1. NaCe3GeS7 [P63], at 300 K: r2SCAN lattice thermal conductivity 1.9 W/(m K), isotopically pure lattice thermal conductivity 2.0 W/(m K), lattice thermal conductivity in 100 nm grains 1.3 W/(m K), lattice thermal diffusivity 1.2 mm²/s, isochoric heat capacity 1.68 MJ/(m³ K), heat capacity weighted anharmonic linewidth percent of frequency 1.9
2. Ag2 Ca1 Cl4 [C2/m]: MACE-MPA-0 (machine-learned potential) energy of formation -1.4 eV/atom
3. double perovskite La2MnTiO6: r2SCAN+U rms displacement along one axis at 298 K (La) 0.076 Å, rms displacement along one axis at 298 K (Mn) 0.072 Å, rms displacement along one axis at 298 K (Ti) 0.065 Å, rms displacement along one axis at 298 K (O) 0.087 Å
4. As3 F1 Sr5 [I4/mcm]: r2SCAN+rVV10 shear modulus 26.6 GPa, Young's modulus 66.1 GPa, Poisson ratio 0.24, density 4.45 g/cm³, hydrostatic bulk modulus 42.6 GPa, universal anisotropy index 0.19
5. Co1 Ru1 Sc1 Y1 [F-43m]: r2SCAN energy of formation -0.3 eV/atom
6. Ag2 Cd1 S1 Se3 Si1 [Cm], point defect In_Cd, in the growth that favours it most: r2SCAN+rVV10 with HSE06 band edges formation energy with Fermi level in mid gap 0.45 eV
7. Ag1 La2 Ni3 Sn4 [P-4m2]: r2SCAN nearest neighbours (Ni–Sn) 2.52 Å, nearest neighbours (Ag–Sn) 2.68 Å, nearest neighbours (La–Sn) 3.39 Å
8. BaAg2ZnSn [Imm2]: r2SCAN states at Fermi level with spin-orbit coupling 0.32 per eV per atom
9. Ge6 Mg5 Pr4 [Cmc21]: r2SCAN electrons per atom (filled shells, Pr 5d) 2.2, band centre from the Fermi level (filled shells, Pr 5d) -2.31 eV, electrons per atom (filled shells, Ge 4s) 1.5, band centre from the Fermi level (filled shells, Ge 4s) -8.45 eV, electrons per atom (filled shells, Ge 4p) 3.6, band centre from the Fermi level (filled shells, Ge 4p) -2.18 eV
10. Rb6O2BrCl [Cmmm]: r2SCAN+rVV10 electron mass (along b) 0.38 m_e, electron mass (along a) 0.38 m_e, electron mass (along c) 0.40 m_e
11. BaMo(BO3)2 [P-1]: r2SCAN+U energy of formation -2.7 eV/atom
12. Ga1 In1 Se4 Sr1 [I222]: r2SCAN energy of formation -1.2 eV/atom
13. P2 Pb1 Zn1 [I-42d]: WC elastic constant C44 42.09 GPa, Poisson's ratio (Hill average) 0.288, longitudinal speed of sound in a polycrystal 4.332 km/s, transverse speed of sound in a polycrystal 2.363 km/s, elastic Debye temperature 272.9 K
14. Ca2 In3 Ir2 Mg1 [Cm]: r2SCAN absorption of a small sphere in water (400 to 700 nm) 20 μm²/μm³, absorption of a small sphere in water (700 to 1350 nm) 6.4 μm²/μm³
15. cadmium diarsenide [I4122], temperature: 300, grain: 50: Boltzmann equation in PET-MAD, on a structure that the potential relaxed and DFT didn't share of the lattice thermal conductivity that is tunnelling between modes at 300 K by the Boltzmann equation in a learned potential 2.53 %, share of the heat-carrying phonons' scattering that is by four-phonon collisions at 300 K by the Boltzmann equation in a learned potential 10.2 %, free path beyond which half of the heat is carried at 300 K by the Boltzmann equation in a learned potential 46.6 nm, lattice thermal conductivity along a at 300 K by the Boltzmann equation in a learned potential 2.59 W/(m K), lattice thermal conductivity along b at 300 K by the Boltzmann equation in a learned potential 2.59 W/(m K), lattice thermal conductivity along c at 300 K by the Boltzmann equation in a learned potential 4.56 W/(m K)
16. Pd1 Pt5 Y4 [C2/m]: r2SCAN field gradient Vzz (Pd) 8.25 ×10²¹ V/m², field gradient's asymmetry (Pd) 0.70, quadrupole coupling size (Pd) 132 MHz, highest NQR line (Pd) 36.6 MHz
17. Br8 Ga2 Pa1 Pb1 [P2/m]: r2SCAN+rVV10 mean electron mass 9.20 m_e
18. Al3 As4 In1 [P-43m], point defect V_Al: HSE06 zero phonon line (electron capture at charge -1) 1.23 eV, relaxation energy (electron capture at charge -1) 0.18 eV, mean phonon energy (electron capture at charge -1) 21 meV, lower bound on the Huang Rhys factor (electron capture at charge -1) 8.7, classical barrier to nonradiative capture (electron capture at charge -1) 1.56 eV, emission peak if radiative (electron capture at charge -1) 1.05 eV
19. Cd2 Mn3 O8 [C2/m]: r2SCAN+U shifted to the HSE06 gap refractive index at 589 nm (nearly perpendicular to the bc plane) 2.36, refractive index at 589 nm (along b) 2.52, refractive index at 589 nm (at 6° from c) 2.53
20. C10H9NO3 [P-1]: r2SCAN with spin–orbit coupling valence spin splitting 0.00 meV, valence spin splitting coefficient α 0.00 eV Å, conduction spin splitting 0.00 meV, conduction spin splitting coefficient α 0.00 eV Å
21. Ge1 Ta1 [P213], point defect Sn_Ge, 1 in 16: r2SCAN+SOC density of states within about 0.4 eV of the Fermi level 0.338 states/eV per atom
22. C1 Hf2 In2 [R-3m]: r2SCAN states at the Fermi level per eV per atom of its element (Hf 5d) 0.44, states at the Fermi level per eV per atom of its element (In 5s) 0.038, states at the Fermi level per eV per atom of its element (In 5p) 0.29, states at the Fermi level per eV per atom of its element (C 2p) 0.057
23. Ba15 Bi1 Cu8 O48 W8 [Pm]: r2SCAN+U (remark: the magnetic order is undecided) net moment 0.1 μB/atom
24. C6H4Cl4GaNSTe [P-1]: r2SCAN+rVV10 electron density of states mass 5.4 m_e, effective density of conduction states at 300 K 3.2e+20 per cm³, distance to the next conduction band 0.51 eV, hole mass 2.0 m_e, hole density of states mass 3.6 m_e, effective density of valence states at 300 K 1.7e+20 per cm³